Computed values

* MgHgZn2Te4 [Amm2], +1% isotropic strain within the (010) plane: PBEsol energy relative to the unstrained structure 1.403 meV atom⁻¹, half-trace of the in-plane stress tensor (compression negative) 0.783 GPa
* LiO [C2/m], uniaxial ε_[010] = -3.6%, ε_⊥ = 0: PBEsol energy relative to the unstrained structure 5.538 meV atom⁻¹, uniaxial normal stress (compression negative) -4.835 GPa
* In2Al3AsP4 [R3m], +1.6% isotropic strain within the (0001) plane: MACE-MPA-0 (machine-learned potential) energy relative to the unstrained structure 5.980 meV atom⁻¹, half-trace of the in-plane stress tensor (compression negative) 2.506 GPa
* moganite (SiO2) [C2/c], +1% biaxial strain in the (010) plane: SCAN+rVV10 energy relative to the unstrained structure 0.418 meV atom⁻¹, half-trace of the in-plane stress tensor (compression negative) 0.936 GPa
* Cd3Zn3SeTe5 [P3m1], +1% [0001] uniaxial strain: Stillinger-Weber (force field) energy relative to the unstrained structure 0.627 meV atom⁻¹, uniaxial normal stress (compression negative) 0.673 GPa
* face-centered cubic Au, +3% [110] uniaxial strain: vdW-DF3-opt2 (remark: doubtful) energy relative to the unstrained structure 3.290 meV atom⁻¹